First-principles data

r2SCAN+U run on AlCrO4 (Cmmm) finished: Cr atomic magnetic moment μ(Cr) = 1.23 μB
r²SCAN run on Eu₂BN₂I (R3̄m, rhombohedral) finished: Eu atomic magnetic moment μ(Eu) = 6.70 μB, N atomic magnetic moment μ(N) = -0.03 μB
r²SCAN run on CrTi₂Ge₂ (P4/mbm, tetragonal) finished: Ti atomic magnetic moment μ(Ti) = -0.59 μB, Cr atomic magnetic moment μ(Cr) = 2.59 μB
r²SCAN run on CeB₄ (P4/mbm, tetragonal) finished: Ce atomic magnetic moment μ(Ce) = 0.22 μB
r²SCAN run on Ga₂NiCo (Cmcm, orthorhombic) finished: Co atomic magnetic moment μ(Co) = 1.12 μB, Ni atomic magnetic moment μ(Ni) = 0.29 μB
r²SCAN run on MnZr₆Te₂ (P6̄2m, hexagonal) finished: Mn atomic magnetic moment μ(Mn) = 2.75 μB
r²SCAN run on InZn₃Mg₄Ba₂ (P4̄m2, tetragonal) finished: Ba atomic magnetic moment μ(Ba) = 0.05 μB
r²SCAN run on Ga₃Ir₄NiY₂ (P4̄m2, tetragonal) finished: Ni atomic magnetic moment μ(Ni) = 0.57 μB